Calculated properties

With DFT (r2SCAN), we obtain for Mg2CdZn2S5 (I-4m2) (at 600 K) a grain-interior phonon thermal conductivity parallel to a at 100 nm grain size of 3.5 W/mK, a lattice contribution to the thermal conductivity along b within one grain of size 100 nm of 3.5 W/mK and a κL ∥ c (within one 100 nm grain) of 1.1 W/mK.
With r2SCAN+U, we obtain for Ca2AlVO5 (Cm) (temperature: 300 K) a grain-interior phonon thermal conductivity parallel to a at 100 nm grain size of 3.5 W/mK, a lattice contribution to the thermal conductivity along b within one grain of size 100 nm of 2.6 W/mK and a κL ∥ c (within one 100 nm grain) of 3.7 W/mK.
Calculations on CuAsS2 (Pnma) (at 300 K) with r2SCAN+rVV10 yield a grain-interior phonon thermal conductivity parallel to a at 100 nm grain size of 2.1 W/mK, a lattice contribution to the thermal conductivity along b within one grain of size 100 nm of 2.8 W/mK and a κL ∥ c (within one 100 nm grain) of 1.0 W/mK.
With DFT (r2SCAN), we obtain for Mg2Pt3O8 (C2/m) (temperature: 300 K) a grain-interior phonon thermal conductivity parallel to a at 100 nm grain size of 4.7 W/mK, a lattice contribution to the thermal conductivity along b within one grain of size 100 nm of 16 W/mK and a κL ∥ c (within one 100 nm grain) of 18 W/mK.
Calculations on Sr2VN3 (C2/c) (temperature: 300 K) with DFT (r2SCAN) yield a grain-interior phonon thermal conductivity parallel to a at 100 nm grain size of 2.1 W/mK, a lattice contribution to the thermal conductivity along b within one grain of size 100 nm of 1.2 W/mK and a κL ∥ c (within one 100 nm grain) of 1.4 W/mK.
Calculations on CuSeO4 (C2/c) (temperature: 300 K) with DFT (r2SCAN) yield a grain-interior phonon thermal conductivity parallel to a at 100 nm grain size of 5.6 W/mK, a lattice contribution to the thermal conductivity along b within one grain of size 100 nm of 1.8 W/mK and a κL ∥ c (within one 100 nm grain) of 4.3 W/mK.
With r2SCAN+rVV10, we obtain for Ba2Bi2S5 (C2/m) (temperature: 300 K) a grain-interior phonon thermal conductivity parallel to a at 100 nm grain size of 0.92 W/mK, a lattice contribution to the thermal conductivity along b within one grain of size 100 nm of 1.1 W/mK and a κL ∥ c (within one 100 nm grain) of 0.97 W/mK.
With r2SCAN+rVV10, we obtain for MgHgCd2S4 (I-42m) (temperature: 300 K) a grain-interior phonon thermal conductivity parallel to a at 100 nm grain size of 1.4 W/mK, a lattice contribution to the thermal conductivity along b within one grain of size 100 nm of 1.4 W/mK and a κL ∥ c (within one 100 nm grain) of 0.99 W/mK.
Calculations on SrPdIrO6 (P-31c) (temperature: 300 K) with DFT (r2SCAN) yield a grain-interior phonon thermal conductivity parallel to a at 100 nm grain size of 5.6 W/mK, a lattice contribution to the thermal conductivity along b within one grain of size 100 nm of 5.6 W/mK and a κL ∥ c (within one 100 nm grain) of 2.3 W/mK.
Calculations on Al2O3 (C2/m) (at 300 K) with DFT (r2SCAN) yield a grain-interior phonon thermal conductivity parallel to a at 100 nm grain size of 6.5 W/mK, a lattice contribution to the thermal conductivity along b within one grain of size 100 nm of 10 W/mK and a κL ∥ c (within one 100 nm grain) of 9.1 W/mK.
Calculations on AgFeO4 (P-1) (at 300 K) with r2SCAN+U yield a grain-interior phonon thermal conductivity parallel to a at 100 nm grain size of 3.1 W/mK, a lattice contribution to the thermal conductivity along b within one grain of size 100 nm of 4.1 W/mK and a κL ∥ c (within one 100 nm grain) of 3.5 W/mK.
With DFT (r2SCAN), we obtain for Hg2ZnS3 (Cmc21) (temperature: 300 K) a grain-interior phonon thermal conductivity parallel to a at 100 nm grain size of 0.43 W/mK, a lattice contribution to the thermal conductivity along b within one grain of size 100 nm of 0.49 W/mK and a κL ∥ c (within one 100 nm grain) of 0.74 W/mK.
With DFT (r2SCAN), we obtain for Mg2SnO4 (Pbam) (temperature: 600 K) a grain-interior phonon thermal conductivity parallel to a at 100 nm grain size of 3.5 W/mK, a lattice contribution to the thermal conductivity along b within one grain of size 100 nm of 3.1 W/mK and a κL ∥ c (within one 100 nm grain) of 5.7 W/mK.
With DFT (r2SCAN), we obtain for GaTaO4 (C2/m) (at 300 K) a grain-interior phonon thermal conductivity parallel to a at 100 nm grain size of 3.6 W/mK, a lattice contribution to the thermal conductivity along b within one grain of size 100 nm of 7.1 W/mK and a κL ∥ c (within one 100 nm grain) of 3.8 W/mK.
Calculations on ZnAlCrO4 (Imma) (temperature: 300 K) with r2SCAN+U yield a grain-interior phonon thermal conductivity parallel to a at 100 nm grain size of 15 W/mK, a lattice contribution to the thermal conductivity along b within one grain of size 100 nm of 15 W/mK and a κL ∥ c (within one 100 nm grain) of 14 W/mK.
Calculations on CeOCl (P4/nmm) (temperature: 600 K) with r2SCAN+U yield a grain-interior phonon thermal conductivity parallel to a at 100 nm grain size of 2.9 W/mK, a lattice contribution to the thermal conductivity along b within one grain of size 100 nm of 2.9 W/mK and a κL ∥ c (within one 100 nm grain) of 0.89 W/mK.
With DFT (r2SCAN), we obtain for HfTi2Pt4Sb4 (I-42m) (temperature: 600 K) a grain-interior phonon thermal conductivity parallel to a at 100 nm grain size of 2.9 W/mK, a lattice contribution to the thermal conductivity along b within one grain of size 100 nm of 2.9 W/mK and a κL ∥ c (within one 100 nm grain) of 2.6 W/mK.
With DFT (r2SCAN), we obtain for ZnAl2Se2S2 (C2) (temperature: 300 K) a grain-interior phonon thermal conductivity parallel to a at 100 nm grain size of 4.2 W/mK, a lattice contribution to the thermal conductivity along b within one grain of size 100 nm of 4.9 W/mK and a κL ∥ c (within one 100 nm grain) of 4.5 W/mK.
Calculations on CrVO4-type VPO4 (Cmcm) (at 600 K) with r2SCAN+U yield a grain-interior phonon thermal conductivity parallel to a at 100 nm grain size of 9.2 W/mK, a lattice contribution to the thermal conductivity along b within one grain of size 100 nm of 6.3 W/mK and a κL ∥ c (within one 100 nm grain) of 6.5 W/mK.
Calculations on BiFePtO6 (P-31c) (temperature: 600 K) with r2SCAN+U yield a grain-interior phonon thermal conductivity parallel to a at 100 nm grain size of 4.1 W/mK, a lattice contribution to the thermal conductivity along b within one grain of size 100 nm of 4.1 W/mK and a κL ∥ c (within one 100 nm grain) of 4.3 W/mK.
With DFT (r2SCAN), we obtain for orthorhombic BiB3O6 (temperature: 600 K) a grain-interior phonon thermal conductivity parallel to a at 100 nm grain size of 2.4 W/mK, a lattice contribution to the thermal conductivity along b within one grain of size 100 nm of 2.8 W/mK and a κL ∥ c (within one 100 nm grain) of 3.9 W/mK.
With r2SCAN+rVV10, we obtain for Mg4ZnSe5 (R3m) (at 300 K) a grain-interior phonon thermal conductivity parallel to a at 100 nm grain size of 8.8 W/mK, a lattice contribution to the thermal conductivity along b within one grain of size 100 nm of 8.8 W/mK and a κL ∥ c (within one 100 nm grain) of 5.0 W/mK.
With r2SCAN+U, we obtain for Mn2TiO4 (P4322) (at 300 K) a grain-interior phonon thermal conductivity parallel to a at 100 nm grain size of 3.8 W/mK, a lattice contribution to the thermal conductivity along b within one grain of size 100 nm of 3.8 W/mK and a κL ∥ c (within one 100 nm grain) of 3.9 W/mK.
Calculations on ordered Mg0.5Zn0.5S (P3m1) (temperature: 600 K) with DFT (r2SCAN) yield a grain-interior phonon thermal conductivity parallel to a at 100 nm grain size of 5.2 W/mK, a lattice contribution to the thermal conductivity along b within one grain of size 100 nm of 5.2 W/mK and a κL ∥ c (within one 100 nm grain) of 3.6 W/mK.
Calculations on SrMg(SO4)2 (R-3) (at 600 K) with DFT (r2SCAN) yield a grain-interior phonon thermal conductivity parallel to a at 100 nm grain size of 1.4 W/mK, a lattice contribution to the thermal conductivity along b within one grain of size 100 nm of 1.4 W/mK and a κL ∥ c (within one 100 nm grain) of 0.94 W/mK.
With DFT (r2SCAN), we obtain for rhombohedral In2O3 (temperature: 300 K) a grain-interior phonon thermal conductivity parallel to a at 100 nm grain size of 8.1 W/mK, a lattice contribution to the thermal conductivity along b within one grain of size 100 nm of 8.1 W/mK and a κL ∥ c (within one 100 nm grain) of 7.3 W/mK.
With DFT (r2SCAN), we obtain for Ba4Nb2TeO12 (R3m) (temperature: 300 K) a grain-interior phonon thermal conductivity parallel to a at 100 nm grain size of 2.1 W/mK, a lattice contribution to the thermal conductivity along b within one grain of size 100 nm of 2.1 W/mK and a κL ∥ c (within one 100 nm grain) of 1.4 W/mK.
With r2SCAN+rVV10, we obtain for Sb2S3 (P21/c) (temperature: 300 K) a grain-interior phonon thermal conductivity parallel to a at 100 nm grain size of 1.5 W/mK, a lattice contribution to the thermal conductivity along b within one grain of size 100 nm of 0.56 W/mK and a κL ∥ c (within one 100 nm grain) of 2.1 W/mK.
Calculations on Ga2Te2S (Cc) (temperature: 600 K) with r2SCAN+rVV10 yield a grain-interior phonon thermal conductivity parallel to a at 100 nm grain size of 1.2 W/mK, a lattice contribution to the thermal conductivity along b within one grain of size 100 nm of 1.2 W/mK and a κL ∥ c (within one 100 nm grain) of 1.6 W/mK.
With DFT (r2SCAN), we obtain for AlN (P42/mnm) (temperature: 600 K) a grain-interior phonon thermal conductivity parallel to a at 100 nm grain size of 39 W/mK, a lattice contribution to the thermal conductivity along b within one grain of size 100 nm of 39 W/mK and a κL ∥ c (within one 100 nm grain) of 62 W/mK.
With r2SCAN+U, we obtain for MnAl2TeO8 (Cmmm) (at 600 K) a grain-interior phonon thermal conductivity parallel to a at 100 nm grain size of 11 W/mK, a lattice contribution to the thermal conductivity along b within one grain of size 100 nm of 6.5 W/mK and a κL ∥ c (within one 100 nm grain) of 14 W/mK.
With DFT (r2SCAN), we obtain for Mg14CdZnO16 (Pmmm) (temperature: 600 K) a grain-interior phonon thermal conductivity parallel to a at 100 nm grain size of 5.6 W/mK, a lattice contribution to the thermal conductivity along b within one grain of size 100 nm of 5.0 W/mK and a κL ∥ c (within one 100 nm grain) of 4.3 W/mK.